Simulation summary

With r²SCAN+rVV10, we obtain for amorphous In$_{0.61}$Si$_{0.28}$Sn$_{0.11}$O$_{1.7}$ (remark: a learned potential made the glass; this method failed its lab check; its conductivities tend to be low) an Allen–Feldman thermal conductivity κ$_{AF}$ at T = 100 K of 0.374 W/mK, an Allen–Feldman thermal conductivity κ$_{AF}$ at T = 150 K of 0.481 W/mK, an Allen–Feldman thermal conductivity κ$_{AF}$ at T = 200 K of 0.551 W/mK, an Allen–Feldman thermal conductivity κ$_{AF}$ at T = 250 K of 0.599 W/mK, an Allen–Feldman thermal conductivity κ$_{AF}$ at T = 400 K of 0.676 W/mK and an Allen–Feldman thermal conductivity κ$_{AF}$ at T = 500 K of 0.700 W/mK.

Calculations on amorphous Zn30Sn28In24Ga18 oxide with r²SCAN+rVV10 (remark: a learned potential made the glass; this method failed its lab check; its conductivities tend to be low) yield an Allen–Feldman thermal conductivity κ$_{AF}$ at T = 600 K of 0.933 W/mK.